Simulation summary

AlBO3 (C2/c, No. 15); r2SCAN meta-GGA; calculated density: 3.55 g/cm3; energy above the convex hull of competing phases: 54 meV atom⁻¹; crystal binding energy relative to isolated atoms: 6.56 eV/atom